Simulation summary

Calculations on Ta$_2$RuCu (space group I4/mmm) with PBEsol yield a lowest Γ-point phonon frequency excluding acoustic modes (imaginary reported as negative) of 109.6 1/cm, a phonon-induced electrical resistivity parallel to the basal plane at room temperature of 26.01 μΩ·cm, a c-axis electron-phonon resistivity at room temperature of 30.94 μΩ·cm, a λ$_e$-ph of 0.815 and an electronic mean free path ℓ at room temperature of 3.584 nm. Calculations on B2 ScAg (space group Pm$\bar{3}$m) (under uniaxial strain of +1% in the [001] direction) with PET-OMAD-S (machine-learned potential) yield a lowest Γ-point phonon frequency excluding acoustic modes (imaginary reported as negative) of 170.1 1/cm. Calculations on β-Sn (at 4.5 GPa) with PET-MAD-S 1.6 (machine-learned potential) yield a lowest Γ-point phonon frequency excluding acoustic modes (imaginary reported as negative) of 39.61 1/cm. With PBEsol, we obtain for TaMoCO (space group P3m1) a lowest Γ-point phonon frequency excluding acoustic modes (imaginary reported as negative) of 145.4 1/cm, a phonon-induced electrical resistivity parallel to the basal plane at room temperature of 49.42 μΩ·cm, a c-axis electron-phonon resistivity at room temperature of 182.9 μΩ·cm, a λ$_e$-ph of 1.385 and an electronic mean free path ℓ at room temperature of 1.887 nm.